Computed values

* Ca2V2O7 [P-1], electrons: HSE06 with spin–orbit coupling (remark: The electrons are so heavy that they may hop rather than move in bands, which the calculation assumes) Seebeck coefficient at room temperature and a carrier concentration of 1e+18 cm⁻³ -821 uV/K, Seebeck coefficient at room temperature and a carrier concentration of 1e+19 cm⁻³ -623 uV/K, Seebeck coefficient at room temperature and a carrier concentration of 1e+20 cm⁻³ -424 uV/K, Seebeck coefficient at room temperature and a carrier concentration of 1e+21 cm⁻³ -226 uV/K
* M'-type terbium orthotantalate, holes: r2SCAN with spin–orbit coupling Seebeck coefficient at room temperature and a carrier concentration of 1e+18 cm⁻³ 600 uV/K, Seebeck coefficient at room temperature and a carrier concentration of 1e+19 cm⁻³ 403 uV/K, Seebeck coefficient at room temperature and a carrier concentration of 1e+20 cm⁻³ 216 uV/K, Seebeck coefficient at room temperature and a carrier concentration of 1e+21 cm⁻³ 81 uV/K